DFT results

orthorhombic Li₂C₂ in Immm, no. 71 | r2SCAN meta-GGA | unit cell volume 93.28 Å³ | number of atoms in the cell 8
tetragonal ZrIrAuZn in I4̄m2, no. 119 | r²SCAN+D3(BJ) | volume of the conventional unit cell (8 atoms) 129.3 Å³
tetragonal Sr₃In in P4/mmm, no. 123 | r2SCAN meta-GGA | unit cell volume 179.4 Å³ | number of atoms in the cell 4 | volume per atom 44.86 Å³
tetragonal ScSn₂TaO₆ in P4/mmm, no. 123 | r2SCAN meta-GGA | volume of the conventional unit cell (10 atoms) 133.1 Å³
tetragonal Sr₂ZnMoO₆ in I4/m, no. 87 | r2SCAN meta-GGA | unit cell volume 248.2 Å³ | number of atoms in the cell 20
rhombohedral MgZnGe₂O₆ in R3, no. 146 | r²SCAN+rVV10 | conventional cell volume (hexagonal axes) 291.2 Å³ | number of formula units Z 3 | volume per atom 9.708 Å³
MnP-type PtGe | r²SCAN+rVV10 | unit cell volume (8 atoms) 129.8 Å³
hexagonal WSTe in P6̄m2, no. 187 | r²SCAN+rVV10 | cell volume (6 atoms) 129.1 Å³
hexagonal CoFe₃In₄O₁₂ in P6₃/mmc, no. 194 | r²SCAN+U | cell volume (Z = 2) 466.8 Å³
orthorhombic Sr₃SiH₂ in Cmcm, no. 63 | r2SCAN meta-GGA | volume of the conventional unit cell 607.6 Å³ | number of atoms in the cell 24 | volume per atom 25.32 Å³
tetragonal Co₂GaAl in P4/mmm, no. 123 | DFT (PBEsol) | unit-cell volume 45.38 Å³ | number of atoms in the cell 4 | volume per atom 11.34 Å³
C15HF11N2O2 in Cmc21 | r²SCAN+rVV10 | cell volume 1437 Å³ | number of atoms in the cell 124 | volume per atom 11.59 Å³
tetragonal OsO₄ in I4̄2m, no. 121 | PET-OMat-S+D3(BJ) (machine-learned potential) | volume of the conventional unit cell 165.1 Å³ | number of formula units Z 2 | volume per atom 16.51 Å³
monoclinic Mg₄La₂AuAg in Pm, no. 6 | DFT (PBEsol) | unit-cell volume 579.9 Å³ | number of atoms in the cell 24
hexagonal SrIn₅ in P6/mmm, no. 191 | r2SCAN meta-GGA | volume of the conventional unit cell 166.4 Å³ | number of atoms in the cell 6
Rh4Ni3Ag in P-4m2 | DFT (PBEsol) | cell volume (8 atoms) 102.2 Å³
CdGd3O in R-3m | DFT (PBEsol) | volume of the unit cell (hexagonal axes) 326.2 Å³ | number of formula units Z 3
tetragonal Sc₄Pd₅In in P4/mmm, no. 123 | r2SCAN meta-GGA | volume of the conventional unit cell 178.0 Å³ | number of formula units Z 1 | volume per atom 17.80 Å³
trigonal SrAl₂C₂ in P3̄m1, no. 164 | r²SCAN+D3(BJ) | conventional cell volume (Z = 1) 69.95 Å³
tetragonal LaPt₂Ni in P4/mmm, no. 123 | PET-OMat-S (machine-learned potential) | unit cell volume 71.96 Å³ | number of atoms in the cell 4 | volume per atom 17.99 Å³
SrMg2As2 in P-3m1 | DFT-LDA | unit cell volume (5 atoms) 119.0 Å³
triclinic Ga₂Al₂Te₃Se₃ in P1, no. 1 | DFT (PBEsol) | unit cell volume (10 atoms) 274.0 Å³
AgZr6Al in P4/mmm | PET-OMat-S (machine-learned potential) | cell volume (Z = 1) 169.7 Å³
rhombohedral Pb₄ZnSSe₄ in R3m, no. 160 | DFT (PBEsol) | unit cell volume (hexagonal axes, Z = 3) 978.2 Å³ | volume per atom 32.61 Å³
cubic BaAs₂O₆ in Fd3̄m, no. 227 | r2SCAN meta-GGA | unit cell volume 861.8 Å³ | number of atoms in the cell 72
trigonal Ti₂SSe₃ in P3̄m1, no. 164 | DFT-LDA | conventional cell volume 231.2 Å³ | number of formula units Z 2 | volume per atom 19.27 Å³
LiPtAl2 in Fm-3m | DFT-LDA | unit-cell volume (16 atoms) 213.9 Å³
tetragonal TiAgZnCd in P4mm, no. 99 | HISS | volume of the unit cell (4 atoms) 68.92 Å³ | volume per atom 17.23 Å³
cubic MgNi₃C in Pm3̄m, no. 221 | r²SCAN+rVV10 | cell volume V (Z = 1) 53.75 Å³ | volume per atom 10.75 Å³
Sn7S2Se2Te3 in C2/m | MACE-MPA-0 (machine-learned potential) | unit cell volume 816.2 Å³ | number of formula units Z 2
cubic HgTe in F4̄3m, no. 216 | DFT (PBE) | cell volume V (Z = 4) 293.3 Å³
rhombohedral Ca₂PtSe in R3̄m, no. 166 | DFT (PBEsol) | volume of the conventional unit cell (hexagonal axes) 295.4 Å³ | number of atoms in the cell 12